DFT results

crystal  method  volume of the unit cell (6 atoms) [Å³]  volume per atom [Å³]
anti-rutile Ti₂N  r2SCAN  73.61  12.27